We ran r²SCAN on RbAu (P212121) and found that its volume of the conventional unit cell is 548.6 Å³ and its number of formula units Z is 8. When orthorhombic Ga₂V₃O₈ (Cmce) is calculated with r²SCAN, the unit cell volume is 553.8 Å³, the number of formula units Z is 4 and the volume per atom is 10.65 Å³. When hexagonal ZnSe (P6₃/mmc) is calculated with PBEsol, the unit cell volume is 73.83 Å³ and the number of formula units Z is 2. When tetragonal LuFe₂Si₂ (I4/mmm) is calculated with PBEsol, the unit cell volume (10 atoms) is 140.1 Å³.